First-principles data

- Sr-Ca-Pd-Zn compound SrCaPd2Zn2 in P-3m1: r2SCAN unscreened plasma energy of free electrons 5.19 eV, least unscreened plasma energy over polarisations 3.32 eV, lowest plasmon 6.87 eV, plasmonic quality −ε1/ε2 at 633 nm 0.79, sunlight absorbed by an opaque piece 36 %
- Zr-Pt-Cu compound ZrPtCu4 in F-43m: r2SCAN unscreened plasma energy of free electrons 2.84 eV, lowest plasmon 14.17 eV, sunlight absorbed by an opaque piece 43 %, daylight through a 10 nm film 16 %, mean interband ε2 from 800 to 2500 nm 43
- In-Ga-Sn compound In4GaSn5 in Cmmm: r2SCAN unscreened plasma energy of free electrons 9.04 eV, least unscreened plasma energy over polarisations 7.91 eV, lowest plasmon 12.30 eV, plasmonic quality −ε1/ε2 at 633 nm 1.6, sunlight absorbed by an opaque piece 12 %, daylight through a 10 nm film 11 %
- Sr-La-Mg-Co compound SrLa2MgCo in P4/mmm: r2SCAN unscreened plasma energy of free electrons 3.03 eV, least unscreened plasma energy over polarisations 2.66 eV, lowest plasmon 10.49 eV, plasmonic quality −ε1/ε2 at 633 nm 0.27, sunlight absorbed by an opaque piece 41 %, daylight through a 10 nm film 29 %
- Zr2Pd8Si (zirconium palladium silicide) in Immm: r2SCAN unscreened plasma energy of free electrons 2.91 eV, least unscreened plasma energy over polarisations 1.99 eV, sunlight absorbed by an opaque piece 47 %, daylight through a 10 nm film 18 %, width of hyperbolic range 0.00 eV, mean interband ε2 from 800 to 2500 nm 26
- AsMo2P3 in Cm: r2SCAN unscreened plasma energy of free electrons 2.11 eV, least unscreened plasma energy over polarisations 1.83 eV, lowest plasmon 22.04 eV, interband onset 0.51 eV, sunlight absorbed by an opaque piece 53 %, daylight through a 10 nm film 21 %
- Mg-Ru-Sn compound MgRuSn4 in I4/mcm: r2SCAN unscreened plasma energy of free electrons 2.65 eV, least unscreened plasma energy over polarisations 1.75 eV, lowest plasmon 15.24 eV, sunlight absorbed by an opaque piece 42 %, daylight through a 10 nm film 15 %, width of hyperbolic range 0.07 eV
- Pt5As (platinum arsenide) in C2/m: r2SCAN unscreened plasma energy of free electrons 3.40 eV, least unscreened plasma energy over polarisations 3.15 eV, lowest plasmon 23.16 eV, plasmonic quality −ε1/ε2 at 633 nm 0.28, sunlight absorbed by an opaque piece 35 %, daylight through a 10 nm film 20 %